{"compound": "TlPSe₂S", "space_group": "No. 71", "method": "hybrid DFT (HSE06)", "total spin moment [μB/formula unit]": 0.00}
{"compound": "Cd₃Sb₂", "space_group": "No. 11", "method": "r²SCAN+rVV10", "total spin moment [μB/formula unit]": 0.00}